Within r2SCAN+U, CsVF4 (P2/c, No. 13) is found to have a first-order pressure coefficient of the electronic gap of -4.0 meV/GPa, a calculated band gap volume deformation potential of 0.16 eV, a calculated direct band gap deformation potential ∂Eg,dir/∂ln V of 0.13 eV, a volume scaling exponent of the magnetic moment of 0.04 and a bulk modulus (K) of 39.6 GPa.
Within r2SCAN+rVV10, C14H11CdClN4S (P-1, No. 2) is found to have a first-order pressure coefficient of the electronic gap of 92.2 meV/GPa, a calculated band gap volume deformation potential of -1.18 eV, a calculated direct band gap deformation potential ∂Eg,dir/∂ln V of -0.84 eV and a bulk modulus (K) of 12.7 GPa.
C12H8Eu2N4O14 (C2/c, No. 15) was studied in r2SCAN+rVV10, where its first-order pressure coefficient of the electronic gap equals 26.5 meV/GPa, its calculated band gap volume deformation potential equals -0.68 eV, its calculated direct band gap deformation potential ∂Eg,dir/∂ln V equals -0.65 eV, its volume scaling exponent of the magnetic moment equals 0.05 and its bulk modulus (K) equals 25.5 GPa.
Within r2SCAN+rVV10, C8H6BrNS2 (P2_1, No. 4) is found to have a first-order pressure coefficient of the electronic gap of -175 meV/GPa, a calculated band gap volume deformation potential of 2.13 eV, a calculated direct band gap deformation potential ∂Eg,dir/∂ln V of 1.42 eV and a bulk modulus (K) of 12.2 GPa.